| Crystal | Theory | Remark | Φ_Bp [eV] |
|---|---|---|---|
| HfSiO4 covered by Sb3Sc | r²SCAN with HSE06 band edges | a learned potential made the glass; doubtful | 4.821 |